Crystal; Symmetry; Functional; Result
As2NaPb2Rb; P3m1; r2SCAN+rVV10; "effective hole mass parallel to the ab plane 0.58 m₀; hole effective mass along the c axis 0.26 m₀"
Al4F9K3O8P2; P21/m; DFT-r2SCAN; effective hole mass parallel to b 12 m₀
Np2O7Rb2Sr; I4/mmm; DFT-r2SCAN; effective hole mass parallel to the ab plane 2.0 m₀
As2Cu3KO10; C2/m; DFT-r2SCAN; "effective hole mass parallel to b 1.6 m₀; [10−1] hole mass 19 m₀; hole effective mass along a direction 13° from [101] 43 m₀"
C18H10F2N2O4; P-1; r2SCAN+rVV10; a-axis hole effective mass 2.6 m₀
Ba2CaN4Os; Pmmn; DFT-r2SCAN; "a-axis hole effective mass 1.1 m₀; effective hole mass parallel to b 1.8 m₀; hole effective mass along the c axis 19 m₀"
MnO8P2SrZn; P-1; r2SCAN+U; hole effective mass along a direction 6° from [111] 40 m₀
Li8Mn4O11; P1; r2SCAN+U; "a-axis hole effective mass 6.5 m₀; hole effective mass m_h* at 3° from the (001) normal 40 m₀"